Computed values

Ca4Te3Br2 in C2/m by r²SCAN+rVV10 => energy above the convex hull 44 meV/atom, E_coh 4.15 eV per atom, ρ_calc 3.88 g/cm^3, ΔEf with SOC -1.999 eV per atom